Task: estimate the r²SCAN result for PN2H (P212121) (remark: signs depend on the cell's orientation).
Answer: Pockels tensor component r$_{41}$ 2.71 pm/V, Pockels tensor component r$_{63}$ 1.74 pm/V and Pockels tensor component r$_{52}$ 1.62 pm/V

Task: estimate the r²SCAN result for Ag$_{6}$CuF$_{8}$ (C2/m) (remark: has imaginary modes; without LO-TO splitting).
Answer: highest phonon wavenumber at q = 0 (without LO–TO splitting) 466 1/cm

Task: estimate the r²SCAN+rVV10 result for Tl$_{3}$GaCr$_{2}$Te$_{6}$ (C2/m).
Answer: minimum chromium–tellurium bond distance d$_{min}$ 2.77 Å, minimum gallium–tellurium bond distance d$_{min}$ 2.83 Å and minimum thallium–tellurium bond distance d$_{min}$ 3.35 Å

Q: What does r²SCAN+rVV10 with HSE06 band edges give for Ge(111) with a GeS(001) overlayer?
A: The VBO (GeS relative to Ge) is -1.03 eV and the CBO (GeS relative to Ge) is -0.0167 eV.

Task: estimate the r²SCAN result for CuAgP$_{4}$ (P$\bar{1}$) (temperature: 300).
Answer: lattice contribution to the thermal conductivity at 300 K (directional average, single isotope per element, r2SCAN + BTE) 1.09 W/mK, 4ph scattering rate Γ$_{4ph}$ normalised by the total rate for heat-carrying modes at 300 K (BTE with r2SCAN force constants) 21.0 % and mean free path above which phonons carry half of the heat at 300 K (Boltzmann transport, r²SCAN) 11.3 nm

Q: What does r²SCAN give for recoil-free γ-ray resonance absorption by europium-151 in EuCu$_{4}$As$_{2}$ (R$\bar{3}$m)?
A: The Eu isomer shift δ (vs. EuF$_{3}$) is -9.4 mm/s, the eQV_zz(Eu) is -3.75 mm/s, the EFG tensor eigenvalue V$_{zz}$ for Eu is -2.98 ×10²¹ V/m² and the EFG asymmetry (Eu) is 0.00.

Task: estimate the r²SCAN result for L10 TiGa.
Answer: crystallographic density D$_{x}$ 6.33 g/cm3, decomposition energy (negative if stable) -18 meV atom⁻¹, energy of cohesion 4.29 eV/atom and electronic DOS g(E$_{F}$) 0.61 per eV per atom

Q: What does r²SCAN with HSE06 band edges give for the Sm/CdSe(000$\bar{1}$) contact (remark: this method failed a lab check: a barrier's change between two contacts on one III–V crystal; this method failed a lab check: a barrier's change between two nitrides or other such compounds on Si or Ge; 4f levels left out)?
A: The φ$_{Bn}$ is -0.59 eV and the φ$_{Bp}$ is 2.01 eV.